Simulation summary

## Ba₂ZrPbO₆ (space group P4/mmm)
DFT-r2SCAN results
cell volume V: 152.8 Å³
number of atoms in the cell: 10

## CsPbLaF6 (space group I4mm)
PBE0 results
volume of the conventional unit cell: 349.0 Å³
number of atoms in the cell: 18